At the DFT-PBEsol level, Al5Ir (#140) shows a density of states within about 0.4 eV of the Fermi level of 0.332 states/eV per atom.
According to DFT-PBEsol, the Cd(Cu) defect (site 2 of 3) in Al7Cu3Ni4 (#38) (doped with 16.7% cadmium) has a density of states within about 0.4 eV of the Fermi level of 0.287 states/eV per atom.
At the r2SCAN+rVV10 level, the Ni(Fe) defect (12-fold site) in epsilon-Al8Fe5 (on 1 of 10 sublattice sites) shows a density of states within about 0.4 eV of the Fermi level of 0.384 states/eV per atom, a spin polarisation near the Fermi level of -36.75 %, a net spin moment of the cell of 14.72 μB and a largest spin moment on one atom of 2.249 μB.
At the MS-B86bl level, CuGaHf (#62) shows a density of states within about 0.4 eV of the Fermi level of 0.599 states/eV per atom.
At the DFT-PBEsol level, Cu10HfZr5 (#139) shows a density of states within about 0.4 eV of the Fermi level of 0.629 states/eV per atom and an energy of mixing from Zr3Cu5 and Hf3Cu5 in the P4/mmm structure of -1.725 meV/atom.
According to DFT-HSE06, Sn11C (P3m1) has a density of states within about 0.4 eV of the Fermi level of 0.151 states/eV per atom.
According to DFT-r2SCAN, the Cr(Si) defect (9-fold site) in diplatinum silicide (Pt2Si) (#157) (on 1 of 9 sublattice sites) has a density of states within about 0.4 eV of the Fermi level of 0.313 states/eV per atom, a spin polarisation near the Fermi level of 28.69 %, a net spin moment of the cell of 3.142 μB and a largest spin moment on one atom of 2.995 μB.
According to DFT (LDA), NiPt4 (#87) has a density of states within about 0.4 eV of the Fermi level of 1.649 states/eV per atom, a spin polarisation near the Fermi level of -9.48 % and a largest spin moment on one atom of 0.342 μB.
According to DFT-r2SCAN, Cu3Ga4GeSr2 (#115) has a density of states within about 0.4 eV of the Fermi level of 0.380 states/eV per atom.
At the DFT-PBEsol level, the Sn(Ge)× defect (site 7 of 9) in Ge9Si2Sn5 (#8) (48-atom simulation cell) (remark: doubtful: it relaxed to a cell whose proportions differ from the given one's by over 8%) shows a density of states within about 0.4 eV of the Fermi level of 0.121 states/eV per atom.
According to DFT-HSE06, the La(Ga)× defect (4-fold site) in Ga3InLa2Ni4 (#115) (30-atom simulation cell) has a density of states within about 0.4 eV of the Fermi level of 0.550 states/eV per atom.
According to DFT-HSE06, the V(P)× defect in Al2In2N3P (#6) (32-atom simulation cell) has a density of states within about 0.4 eV of the Fermi level of 0.091 states/eV per atom.